DFT results

compound  symmetry  method  EFG Vzz (Cu) [×10²¹ V/m²]  ηQ(Cu)  size of the Cu NMR quadrupolar coupling CQ [MHz]  highest Cu NQR frequency [MHz]
FrLuCuS3 (francium lutetium copper sulfide)  Cmcm  r2SCAN+rVV10  -4.76  0.64  25.3  13.5